First-principles data

[r2SCAN+rVV10] triclinic C12H25NO13 [P1, No. 1]: per-atom electron population of the occupied C(2p) states = 2.5, band center ε_2p − E_VBM of occupied C states = -5.53 eV, per-atom electron population of the occupied H(1s) states = 0.5, band center ε_1s − E_VBM of occupied H states = -5.84 eV, per-atom electron population of the occupied O(2p) states = 4.7, band center ε_2p − E_VBM of occupied O states = -3.74 eV
[HSE06] monoclinic Mo5Bi14O36 [C2, No. 5], conduction-band electrons: thermopower at 900 K for a doping level of 1e+18 cm⁻³ = -716 μV K⁻¹, thermopower at 900 K for a doping level of 1e+19 cm⁻³ = -517 μV K⁻¹, thermopower at 900 K for a doping level of 1e+20 cm⁻³ = -319 μV K⁻¹, thermopower at 900 K for a doping level of 1e+21 cm⁻³ = -117 μV K⁻¹